Simulation summary

In6N4PAs (P3m1), +2% biaxial strain in the (0001) plane, other dimensions held by mBEEF => mean in-plane normal stress in the tension-positive convention 3.833 GPa